Within r2SCAN, against HSE06's band edges, a zinc atom occupying an aluminum lattice site in Na3Ca3AlP4 (space group P6_3mc, no. 186) is found to have a defect's donor level, below the conduction-band bottom of 1.80 eV, a defect's acceptor level, above the valence-band top of 0.10 eV and a defect's deepest level, from the nearer band edge of 0.10 eV.
Within r2SCAN+rVV10 and r2SCAN, ZnInGaSe3S (space group P1, no. 1) is found to have an electron Frohlich coupling of 0.493, an electron polaron binding of 14 meV, an electron polaron mass of 0.19 m_e, a hole Frohlich coupling of 1.02, a hole polaron binding of 30 meV and a mean longitudinal polar phonon of 29 meV.
Within r2SCAN shifted to the HSE06 gap, CaNbO2N (space group Pmc2_1, no. 26) is found to have a refractive index at long wavelengths of 2.44, an electronic permittivity of 5.97, a refractive index at 589 nm of 2.59, a birefringence at long wavelengths of 0.332, a birefringence at 589 nm of 0.448 and a Abbe number of 12.
Experiment gives SnO2 (P42/mnm) a band gap of 3.6 eV (bulk). Within HSE, SnO2 (space group P3_221, no. 154) is found to have a calculated band gap of 3.3 eV.
Within GGA-PBEsol, Rb2TaSBr5 (space group I4mm, no. 107) (remark: doubtful) is found to have a hole mass (harmonic mean over directions) of 1.203 m_e.
Within r2SCAN+U shifted to the HSE06 gap, 3R-CuFeO2 is found to have a calculated onset above band gap of 0.20 eV, an onset of direct absorption at 10 per μm of 2.08 eV, a direct absorption at 589 nm of 17 per μm and an efficiency of an ideal solar cell 0.5 μm thick by direct absorption of 21.6 %.
Within r²SCAN, Sr2Pb5Cu2S8 (space group P-1, no. 2) is found to have a binding energy of a hydrogen-like donor of 0.4 meV, an orbital radius of a hydrogen-like donor of 155.9 Å and a static permittivity that screens a point charge of 111.8.
Sr2AuO3 (space group Immm) was studied in r²SCAN, where its unscreened plasma energy of free electrons equals 3.33 eV, its least unscreened plasma energy over polarisations equals 0.08 eV, its interband onset equals 2.11 eV, its sunlight absorbed by an opaque piece equals 66 % and its width of hyperbolic range equals 1.80 eV.
A silicon interstitial in LiSi2N3 (space group Cmc2_1, no. 36) was studied in r2SCAN with HSE06 band edges, where its unpaired electrons (charge +4) equals 0.00, its unpaired electrons (charge +3) equals 1, its unpaired electrons (charge +2) equals 0.00, its unpaired electrons (charge +1) equals 1, its unpaired electrons (charge 0) equals 0.00 and its unpaired electrons (charge -1) equals 1.
Within r²SCAN, Sr3MgTa2O9 (space group P-3m1, no. 164) is found to have an energy above hull of 10 meV/atom, a cohesive energy of 6.55 eV/atom, a density of 6.84 g/cm³ and a formation energy with spin-orbit coupling of -3.306 eV/atom.
Within HSE, FrDySe2 (space group R-3m, no. 166) (remark: 4f levels left out) is found to have a calculated least direct gap of 2.93 eV and a calculated band gap with spin-orbit coupling of 2.37 eV.
Within r²SCAN, CaPtAu (space group Imma, no. 74) is found to have an interband ε2 (0.5 eV) of 46, an interband ε2 (0.75 eV) of 54, an interband ε2 (1 eV) of 59, an interband ε2 (1.25 eV) of 34, an interband ε2 (1.5 eV) of 26 and an interband ε2 (2 eV) of 16.
BaAlNpO6 (space group P312) was studied in r2SCAN shifted to the HSE06 gap + SOC, where its calculated onset above band gap equals 0.14 eV, its onset of direct absorption at 10 per μm equals 3.72 eV, its direct absorption at 589 nm equals 0.00 per μm and its efficiency of an ideal solar cell 0.5 μm thick by direct absorption equals 8.7 %.
Ti3NbIn (space group Cmcm, no. 63) was studied in r2SCAN + SOC, where its magnetic anisotropy energy equals 0.024 meV per magnetic atom and its spin magnetisation equals 0.24 T.
Within HSE, a (110)-oriented Pt5Al surface (space group P4/mmm, no. 123) (7.9 Å thick) is found to have a work function of 5.3 eV.
orthorhombic MgSnN2 was studied in r²SCAN, where its shear modulus equals 67 GPa and its Young's modulus equals 171 GPa.